DFT results

Ca2BN2Cl (R-3m)
functional: DFT (r2SCAN)
E above hull: 0.0 meV per atom
cohesion energy: 5.29 eV/atom
ρ_calc: 2.44 g/cc
observed: Ca2BN2Cl (orthorhombic): density = 2.5 g/cm³ (from X-ray cell)